Simulation summary

Crystal & Space group & System & Method & Remark & Result \\
\hline
Ca2PtAu3Sn4 & P-4m2 & - & DFT (r2SCAN) & - & width of the hyperbolic region 0.00 eV; average interband contribution to Im(ε) in the 800–2500 nm range 29 \\
InAlAs2(001) with a BePd overlayer & - & - & r²SCAN with HSE06 band edges & this method failed its lab check & electron injection barrier 0.76 eV; hole injection barrier 0.60 eV \\
MgZnSnSb2Te & P3m1 & - & r²SCAN+rVV10 & - & heat of formation -0.3 eV/atom \\
Gd3AuO6 & P-1 & - & DFT (r2SCAN) & - & root-mean-square displacement of Gd along one axis at 298 K 0.085 angstrom; root-mean-square displacement of Au along one axis at 298 K 0.063 angstrom; root-mean-square displacement of O along one axis at 298 K 0.089 angstrom \\
ZrFeP & Pnma & Zr 3d XPS peak, reference: zirconium, in space group 194 & DFT (r2SCAN) & - & Fermi-referenced E_B 179.00 eV; XPS binding energy shift 0.20 eV; initial-state contribution to the core-level shift 0.02 eV; final-state contribution to the core-level shift 0.18 eV \\
Sr2AuSb (110) & Fm-3m & - & DFT (r2SCAN) & - & surface energy 0.6 J m-2 \\
Cu2ZnSnS4 & Pmn21 & holes & r²SCAN with spin–orbit coupling & The undoped crystal's own electrons and holes change the coefficient by 10 μV/K or more up to 10¹⁹ per cm³ at 600 K and up to 10²⁰ at 900 K, and the second set's often at heavier doping and lower temperature too. Those values, of which some even have their sign reversed, hang on the gap, and on giving electrons and holes the same relaxation time. r2SCAN usually makes a gap too narrow. HSE06 gives these bands a gap of 1.22 eV & maximum power factor divided by relaxation time at 300 K with a Seebeck coefficient magnitude of at least 100 μV/K 6.3 ×10¹⁰ W/(m K² s) \\
Hf29.7Si4.4O61.3N4.6 glass & - & - & r²SCAN+rVV10 & a learned potential made the glass & harmonic specific heat at 100 K 0.118 kJ/(kg K); harmonic specific heat at 150 K 0.176 kJ/(kg K); harmonic specific heat at 200 K 0.222 kJ/(kg K); harmonic specific heat at 250 K 0.257 kJ/(kg K); harmonic specific heat at 300 K 0.283 kJ/(kg K); harmonic specific heat at 400 K 0.318 kJ/(kg K) \\
Cs2RbTaTe4 & I-42m & - & r²SCAN+rVV10 & - & splitting of the top two valence bands 0.00 eV \\
dibarium diphosphate & Pnma & - & DFT (r2SCAN) & - & n-type DOS effective mass 0.57 m_0; effective conduction band density of states (300 K) 1.1e+19 cm⁻³; energy offset of the second conduction band from the first 0.51 eV; effective mass (holes) 4.1 m_0; m_h* (DOS) 5.8 m_0; effective density of states in the valence band at 300 K 3.5e+20 cm⁻³ \\
Mn3Fe3Ga2 & P-4m2 & - & DFT (r2SCAN) & - & shear modulus G 37 GPa; Young's modulus E 101 GPa \\
Zr2AtBr5 & Amm2 & - & r²SCAN+rVV10 & - & convex hull distance ΔE_hull 7 meV atom⁻¹; mass per unit volume 5.00 g/cm3; formation enthalpy with spin-orbit coupling -1.429 eV/atom \\
Ag3FeV2O8 & C2/c & - & PBEsol+DMFT at 600 K & - & magnetic-ion share of the DMFT DOS at the gap edge where that share is smaller (0 if gapless or if a wide band sets the gap) 1 % \\
AlGaNb2O8 & Cm & - & DD-r²SCANH+SOC & - & theoretical band-gap energy 6.1 eV \\
Cs2TiSe2S & P-1 & - & r²SCAN+rVV10 & - & electric field gradient V_zz at Ti 4.41 ×10²¹ V/m²; asymmetry parameter η of the Ti EFG tensor 0.02; size of the Ti NMR quadrupolar coupling C_Q 26.3 MHz; position of the highest-frequency peak in the titanium NQR spectrum 5.64 MHz; electric field gradient V_zz at S 1.74 ×10²¹ V/m²; asymmetry parameter η of the S EFG tensor 0.97 \\
Li2MnS3 & C2/m & - & DFT (r2SCAN) & - & convex hull distance ΔE_hull 7 meV atom⁻¹; cohesive energy (E_coh) 3.69 eV/atom; mass per unit volume 2.88 g/cm3 \\
Zr5Co2Pd & I4/mcm & - & DFT (r2SCAN) & - & heat of formation -0.3 eV/atom \\
CsRbHCl & R3m & +0.8% biaxial strain in the (0001) plane & PET-OMat-S (machine-learned potential) & - & lowest zone-centre optic mode frequency (negative when imaginary) 44.76 cm-1 \\
Rb3AuC4N4 & R3c & in the K3AuC4N4 lattice & evGW@r²SCAN & - & theoretical lowest direct band-gap energy E_dir 7.587 eV \\
Li5MnO4 & P-1 & - & r²SCAN+U & - & average volume of lithium atoms by Bader partitioning 2.8 Å³; average volume of manganese atoms by Bader partitioning 8.8 Å³; average volume of oxygen atoms by Bader partitioning 15.6 Å³ \\
Au2ZnAl2 & Pmmn & - & DFT (r2SCAN) & - & electronic density of states at the Fermi level N(E_F) 0.25 per eV per atom \\
Y6NiRh5 & Cmmm & - & DFT (r2SCAN) & - & electric field gradient V_zz at Ni 0.39 ×10²¹ V/m²; asymmetry parameter η of the Ni EFG tensor 0.09; size of the Ni NMR quadrupolar coupling C_Q 1.54 MHz; position of the highest-frequency peak in the nickel NQR spectrum 0.772 MHz \\
YZnPO & R-3m & neutral missing zinc atom, Zn-rich chemical potentials & DFT (r2SCAN) & - & defect formation enthalpy ΔH_f 1.7 eV \\
Zr3ScS4 & Pm-3m & - & DFT (PBEsol) & - & heat of formation -1.7 eV/atom \\